Computed values

monoclinic Ge$_2$BiSbTe$_5$ (space group Cm) was studied in MACE-MPA-0 (machine-learned potential), where its formation enthalpy equals -0.12 eV atom⁻¹.
Within r2SCAN, hexagonal Sr$_2$Ag$_2$PSb (space group P$\bar{6}$m2) (external pressure of 1 GPa) is found to have a V/N of 25.6 Å³/atom.
monoclinic CdCoCl$_4$ (space group C2/m) was studied in r²SCAN+U+rVV10 shifted to the HSE06 gap, where its energy at which direct absorption first reaches 1 per micrometre equals 4.54 eV, its calculated absorption onset relative to the band gap equals 0.17 eV, its energy at which direct absorption first reaches 10 per micrometre equals 5.28 eV, its coefficient of direct absorption for 589 nm light equals 0.00 per μm and its ideal solar cell efficiency for a 0.5 μm thick absorber with direct absorption only equals 0.0 %.
Within PET-OMat-S (machine-learned potential), tetragonal Ni$_2$C (space group I4/mcm) (remark: without LO-TO splitting) is found to have an ω$_{max}$(Γ) of 340 cm-1.
Within r2SCAN, the 121Sb Mössbauer resonance in triclinic Ba$_3$SrSb$_2$O$_9$ (space group P$\bar{1}$) is found to have a mean isomer shift δ with respect to InSb of 7.64 mm/s.
monoclinic Be$_2$Si$_2$Bi$_3$Sb (space group C2) was studied in r2SCAN, where its density ρ equals 6.435 g/cm3, its mean nearest-neighbour (NN) spacing equals 2.515 Å, its lattice parameter a equals 13.35 Å, its unit-cell edge length b equals 5.970 Å, its c equals 5.948 Å and its ∠(a, c) of the conventional cell equals 116.4 deg.
tetragonal La$_2$Pt$_4$Ga$_3$Bi (space group P$\bar{4}$m2) was studied in r2SCAN, where its density ρ equals 11.8 g/cm3.
Within HSE06, Hg on the Cs site in tetragonal CsLiHgTe$_2$ (space group I$\bar{4}$m2) is found to have a (-1/+1) defect level above the top of the valence band of 0.41 eV and a (-1/+1) defect level below the bottom of the conduction band of 1.09 eV.
orthorhombic AgBiGeTe$_3$ (space group Imm2) was studied in r²SCAN+rVV10, where its formation enthalpy equals -0.10 eV atom⁻¹.
Within HSE06, monoclinic Ba$_2$MgO$_3$ (space group C2/c) is found to have a calculated bandgap of 5.08 eV.
Experimentally, NpI3 (Cmcm) has a formation enthalpy of -1.3 eV/atom (298 K). orthorhombic NpI$_3$ (space group Cmcm) was studied in r²SCAN+rVV10, where its formation enthalpy equals -1.43 eV atom⁻¹.
monoclinic MnAu$_3$In (space group P2$_1$/m) was studied in r2SCAN, where its 5p-projected electron count per In site in the occupied bands equals 2.7 and its E$_F$-referenced center of mass of the occupied In 5p partial DOS equals -4.02 eV.
A C monovacancy in orthorhombic C$_8$H$_6$Cl$_2$O$_4$ (space group Pnma) (8d site (0.01, 0.59, 0.71), in equilibrium with the host's decomposition products) was studied in r²SCAN+rVV10 with HSE06 band edges, where its formation energy with the Fermi level at midgap equals -0.02 eV.
Within r²SCAN+U+rVV10, tetragonal Fr$_2$MnCl$_5$ (space group I4mm) is found to have a DOS effective mass m$_d$* of the conduction band of 4.2 m_0, an effective density of states in the conduction band at 300 K of 2.1e+20 per cm³, a separation between the lowest conduction band and the next one of the same spin of 4.08 eV, an energy separation to the opposite-spin conduction band minimum of 2.45 eV, a m$_h$* of 2.1 m_0 and a hole DOS mass m$_{dh}$ of 1.3 m_0.
Within rev-vdW-DF2, a neutral Mo monovacancy (site 1 of 3) in orthorhombic NbMo$_3$S$_4$Se$_4$ (space group Pmm2) (relative to the pure elements, supercell of 24 atoms) (remark: doubtful: it includes the strain energy of another functional's geometry) is found to have an E$_{form}$ of 5.38 eV.
Within r2SCAN, orthorhombic Hf$_4$C$_2$Sb (space group Cmcm) is found to have a mean ε2 over 800–2500 nm (interband only, no Drude term) of 29.
Within r2SCAN, orthorhombic Rh$_6$GaAl$_5$ (space group Cmmm) is found to have a rhodium 4d density of states at the Fermi energy per eV per rhodium atom of 0.31, a gallium 4s density of states at the Fermi energy per eV per gallium atom of 0.006, a gallium 4p density of states at the Fermi energy per eV per gallium atom of 0.14 and an aluminum 3p density of states at the Fermi energy per eV per aluminum atom of 0.13.
Within r²SCAN+rVV10, triclinic C$_2$H$_{12}$Cl$_2$N$_8$O$_{10}$Sr (space group P$\bar{1}$) is found to have a stiffness matrix element C$_{44}$ of 6.8 GPa, a stiffness matrix element C$_{55}$ of 6.8 GPa, a stiffness matrix element C$_{66}$ of 8.7 GPa, a stiffness matrix element C$_{14}$ of 2.0 GPa, a stiffness matrix element C$_{15}$ of -2.2 GPa and a stiffness matrix element C$_{16}$ of -2.2 GPa.
hexagonal Mg(SH)I (space group P6$_3$mc) was studied in r²SCAN+rVV10, where its splitting of the top two valence bands equals 0.00 eV.
a film of Sr$_3$P$_2$O$_8$ (0001) (R$\bar{3}$m) on GaS (0001) (P6$_3$/mmc) was studied in r²SCAN+rVV10, where its ideal work of separation (W$_{sep}$) equals 0.276 J m-2, its shortest film–substrate distance equals 3.12 Å and its interface dipole equals -0.217 eV.
Within HSE06 + SOC, triclinic ZnInGaTe$_2$Se$_2$ (space group P1) is found to have an intrinsic electrical conductivity in the most conductive direction divided by the relaxation time at 900 K of 0.00011 ×10¹⁸ per Ω m s, an electrical conductivity divided by relaxation time (undoped, second-best conducting axis, 900 K) of 8.4e-05 ×10¹⁸ per Ω m s and an undoped conductivity-to-relaxation-time ratio in the third most conductive principal direction at 900 K of 5.4e-05 ×10¹⁸ per Ω m s.
Within r²SCAN + SOC, n-type conduction in monoclinic PtGe$_2$Te$_2$Se$_2$ (space group C2/m) (remark: The undoped crystal's own electrons and holes change the coefficient by 10 μV/K or more up to 10¹⁸ per cm³ at 300 K, up to 10¹⁹ at 600 K and up to 10²⁰ at 900 K, and the second set's often at heavier doping and lower temperature too. Those values hang on the gap, and on giving electrons and holes the same relaxation time. r2SCAN usually makes a gap too narrow. HSE06 gives these bands a gap of 0.40 eV) is found to have a highest power factor normalised by the relaxation time at 300 K of 12 ×10¹⁰ W/(m K² s), a highest power factor normalised by the relaxation time at 600 K of 38 ×10¹⁰ W/(m K² s) and a highest power factor normalised by the relaxation time at 900 K of 59 ×10¹⁰ W/(m K² s).
tetragonal La$_2$Ga$_2$Al (space group P4/mbm) was studied in r2SCAN, where its abs. cross section per particle volume (small sphere in water, 400–700 nm) equals 15 μm²/μm³ and its abs. cross section per particle volume (small sphere in water, 700–1350 nm) equals 4.2 μm²/μm³.
Within r²SCAN + SOC, SrSn2S3 (space group P21/c) is found to have a valence-band spin-splitting energy of 0.00 meV, a valence-band spin-splitting strength α$_v$ of 0.00 eV Å, a conduction-electron spin splitting of 0.00 meV and a SOC-induced spin-splitting parameter α (conduction band) of 0.00 eV Å.